Calculated properties

orthorhombic KAs2F7 in Fmm2, #42 by r2SCAN+rVV10 -> net magnetic moment μ 0.00 Bohr magnetons per atom
SnSO4 in C2 by r2SCAN+rVV10 -> net magnetic moment μ 0.00 Bohr magnetons per atom